[DFT-PBEsol] La4AgAuGa4 (Cm): mean distance between the Ga site and its first-shell neighbors = 2.640 Å